r2SCAN run on CaBi2ZrS6 (Fdd2) finished: cell volume V = 2158 Å³, number of atoms in the cell = 80